Computed values

| Formula | Symmetry | Theory | Result |
|---|---|---|---|
| HgLaPd3Rh | R3m | r2SCAN | unit cell volume (hexagonal axes, Z = 3) 333.7 Å³ |
| CoNiSi | P3m1 | PBEsol | unit cell volume (6 atoms) 62.56 Å³ |
| AlInN5Sc3 | Cm | PBEsol | unit cell volume 217.9 Å³; number of formula units Z 2 |
| Ag2Se | I4/mmm | PBEsol | unit cell volume 124.4 Å³; number of formula units Z 2; volume per atom 20.73 Å³ |
| Ca4FeLiO16Pd10 | I-42m | r2SCAN | unit cell volume (Z = 2) 752.0 Å³ |
| LiSbTe2 | P-3m1 | r2SCAN | unit cell volume 114.8 Å³; number of formula units Z 1 |
| Ag6CaLa2 | P6/mmm | r2SCAN | unit cell volume (Z = 1) 219.5 Å³ |
| double perovskite CrO6ReSr2 | I4/m | r2SCAN+U | volume of the conventional unit cell 238.8 Å³; number of formula units Z 2 |
| Cr3Sn | Pm-3n | r2SCAN | volume of the conventional unit cell 107.3 Å³; number of formula units Z 2 |
| Al2CoCu4 | I4mm | PBEsol | unit cell volume 172.9 Å³; number of formula units Z 2; volume per atom 12.35 Å³ |
| CrO4Sc | Cmcm | PBEsol | cell volume V 306.8 Å³; number of formula units Z 4 |
| Pb4SSeTe2 | C2/m | GFN1-xTB (tight binding) | cell volume V 433.8 Å³; number of formula units Z 2 |